First-principles data

- orthorhombic CaFeRh (space group Imma): r2SCAN meta-GGA DOS at E_F 0.76 per eV per atom
- h-BN (space group P63/mmc), C on B's site next to N on B's site: PBE0 (remark: some electrons of C_B–N_B(-2) may be the host's own) trap level E_t − E_v (1−/2−) 5.24 eV
- monoclinic Na2AuBi2(20-1) surface (space group C2/m): r2SCAN meta-GGA work function Φ 3.38 eV
- monoclinic SrCuSbOSe2 (space group P21/m), nitrogen dopant on an oxygen site, at the allowed chemical potentials that minimize its formation energy: r2SCAN with HSE06 band edges midgap formation energy 2.57 eV
- monoclinic K2CeI2Cl4 (space group C2/m): r2SCAN+rVV10 hole effective mass along the b axis 5.4 m_0, hole effective mass m_h* at 12° from the (001) normal 6.5 m_0, effective hole mass along a direction 12° from the a axis 20 m_0
- monoclinic HgCd4O5 (space group C2/m): r2SCAN with spin–orbit coupling (remark: The undoped crystal's own electrons and holes change the coefficient by 10 μV/K or more up to 10²¹ per cm³ at 300 K, up to 10²¹ at 600 K and up to 10²¹ at 900 K, and the second set's often at heavier doping and lower temperature too. Those values hang on the overlap, and on giving electrons and holes the same relaxation time. r2SCAN can close a real gap) relaxation-time-normalized electrical conductivity of the undoped crystal along its most conductive axis at 300 K 19 ×10¹⁸ per Ω m s, relaxation-time-normalized electrical conductivity of the undoped crystal along its most conductive axis at 600 K 23 ×10¹⁸ per Ω m s, relaxation-time-normalized electrical conductivity of the undoped crystal along its most conductive axis at 900 K 27 ×10¹⁸ per Ω m s, undoped σ/τ along the second-best conducting axis at 300 K 18 ×10¹⁸ per Ω m s, undoped σ/τ along the second-best conducting axis at 600 K 22 ×10¹⁸ per Ω m s, undoped σ/τ along the second-best conducting axis at 900 K 27 ×10¹⁸ per Ω m s
- AuPS2 (space group Pm): r2SCAN+rVV10 shifted to the HSE06 gap refractive index (589 nm, 4° from c) 2.84, index of refraction along b at a wavelength of 589 nm 2.90, RI at 589 nm (almost normal to the bc plane) 2.93
- orthorhombic AlInN2(100) [wurtzite (11-20)] covered by cubic zinc sulfide (110): r2SCAN+rVV10 work of interfacial separation 0.905 J/m2, minimum distance across the interface d_min 1.96 Å, interface dipole potential step ΔV 1.16 eV
- MgCd2ZnSSe3 (space group Pm): DFT (PBEsol) (remark: doubtful) average ε_∞ 6.649, directionally averaged long-wavelength refractive index 2.579
- Ga2Al3PSb4 (space group R3m), +4.5% shear strain between [0001] and [11-20]: DFT (PBEsol) frequency of the lowest Γ-point optical mode (negative values denote imaginary frequencies) 34.76 cm-1
- hafnium(0001) in contact with alumina(100) (β-gallia structure): r2SCAN+rVV10 (remark: this method failed its lab check) work of separation (WoS) 1.34 J/m2, min(W_sep, 2γ_metal) 1.34 J/m2, θ_c 112 deg
- tetragonal Na2Bi5AuO11 (space group P4/mbm): r2SCAN with spin–orbit coupling spin splitting of the valence band 0.00 meV, valence-band spin-splitting coefficient α 0.00 eV Å, spin-orbit-induced spin splitting in the conduction band 0.00 meV, CB spin-splitting coefficient α 0.00 eV Å
- tetragonal CdAu2I4 (space group I-4): r2SCAN+rVV10 effective mass of electrons 0.20 m_0
- Ti4GaGe (space group P4/mmm): optB88-vdW (remark: doubtful: it includes the strain energy of another functional's geometry) E_form -0.38 eV/atom
- cubic La4Pd3 (space group I-43d): r2SCAN meta-GGA magnetization M 0.00 Bohr magnetons per atom
- monoclinic Sr2ScIrO6(11-1) surface (space group C2/m), O-terminated, with ScIrO2 beneath and, on the other side, Sr2O2-terminated, with O beneath: r2SCAN meta-GGA mean surface energy γ 1.34 J/m2, mean tensile surface stress τ (in-plane average) 0.9 N/m